{"formula": "Na2CdCl2Br2", "sg": "I4/mmm", "xc": "DFT (PBEsol)", "unit cell volume (14 atoms) [Å³]": 396.7}
{"formula": "η-Ti3N2", "sg": "R-3m", "xc": "hybrid DFT (HSE06)", "unit-cell volume (hexagonal axes, 15 atoms) [Å³]": 164.3}
{"formula": "Y5C", "sg": "R-3m", "xc": "DFT (r2SCAN)", "unit cell volume (hexagonal axes, Z = 3) [Å³]": 510.6}
{"formula": "trigonal Al₂CaSi₂", "sg": "P3̄m1", "xc": "DFT (PBEsol)", "unit cell volume (Z = 1) [Å³]": 102.8}
{"formula": "tetragonal AlPt₂Ta", "sg": "P4/mmm", "xc": "AM05", "unit cell volume (4 atoms) [Å³]": 59.89}
{"formula": "CsCuF6", "sg": "R-3", "xc": "PET-OMAD-S (machine-learned potential)", "cell volume (hexagonal axes, 24 atoms) [Å³]": 396.9, "volume per atom [Å³]": 16.54}
{"formula": "triclinic C₁₄H₄Se₁₂", "sg": "P1̄", "xc": "rVV10", "unit cell volume [Å³]": 519.1, "number of formula units Z": 1}
{"formula": "Sc5MnCu4", "sg": "P4/mmm", "xc": "DFT (PBEsol)", "unit cell volume [Å³]": 163.2, "number of formula units Z": 1}
{"formula": "monoclinic InBi₂SbS₂Te₄", "sg": "Pm", "xc": "r²SCAN+rVV10", "unit cell volume [Å³]": 307.2, "number of atoms in the cell": 10}
{"formula": "rhombohedral LaSrAsS", "sg": "R3m", "xc": "MACE-MPA-0 (machine-learned potential)", "unit cell volume (hexagonal axes) [Å³]": 348.3, "number of formula units Z": 3}
{"formula": "orthorhombic Ba₄Al₆O₁₄", "sg": "Fmm2", "xc": "DFT (r2SCAN)", "volume of the unit cell [Å³]": 1668, "number of formula units Z": 4, "volume per atom [Å³]": 17.37}
{"formula": "rhombohedral ZrCuNS", "sg": "R3̄m", "xc": "HSEsol", "conventional cell volume (hexagonal axes) [Å³]": 667.7, "number of atoms in the cell": 48}
{"formula": "triclinic CH₈N₄O₄S", "sg": "P1̄", "xc": "PET-OMat-S+D3(BJ) (machine-learned potential)", "unit cell volume [Å³]": 324.3, "number of atoms in the cell": 36}
{"formula": "rhombohedral MnCaSi₂O₆", "sg": "R3̄", "xc": "DFT (PBEsol)", "unit cell volume (hexagonal axes, Z = 3) [Å³]": 373.4}
{"formula": "tetragonal GeSnS₄", "sg": "I4̄", "xc": "DFT (PBEsol)", "unit cell volume [Å³]": 305.5, "number of formula units Z": 2}
{"formula": "Ru3ZnP2", "sg": "P-4m2", "xc": "DFT (r2SCAN)", "unit cell volume [Å³]": 85.02, "number of atoms in the cell": 6}
{"formula": "Zr2Sn", "sg": "I4/mmm", "xc": "DFT (r2SCAN)", "unit-cell volume [Å³]": 135.0, "number of formula units Z": 2}
{"formula": "orthorhombic germanium tetrahydride", "sg": "P2₁2₁2₁", "xc": "rev-vdW-DF2", "remark": "doubtful: two programs disagree under rev-vdW-DF2", "cell volume V (20 atoms) [Å³]": 273.6, "volume per atom [Å³]": 13.68}
{"formula": "monoclinic Na₂SiN₂", "sg": "C2/m", "xc": "DFT (PBEsol)", "remark": "doubtful: it relaxed to a cell whose proportions differ from the given one's by over 8%", "unit cell volume (10 atoms) [Å³]": 153.7, "volume per atom [Å³]": 15.37}
{"formula": "NaLiS", "sg": "F-43m", "xc": "mBEEF", "unit-cell volume (12 atoms) [Å³]": 229.2}
{"formula": "orthorhombic PtNbSi", "sg": "Pnma", "xc": "DFT (r2SCAN)", "conventional cell volume [Å³]": 182.3, "number of atoms in the cell": 12}
{"formula": "tetragonal Pd₂HfSr", "sg": "P4/mmm", "xc": "OFR2", "cell volume V (Z = 1) [Å³]": 84.84}
{"formula": "orthorhombic tridymite (SiO2)", "sg": "C2221", "xc": "SevenNet-l3i5+D3(BJ) (machine-learned potential)", "cell volume V [Å³]": 352.2, "number of formula units Z": 8, "volume per atom [Å³]": 14.67}
{"formula": "cubic PbPtSi", "sg": "F4̄3m", "xc": "SevenNet-l3i5 (machine-learned potential)", "volume of the conventional unit cell [Å³]": 262.6, "number of formula units Z": 4, "volume per atom [Å³]": 21.88}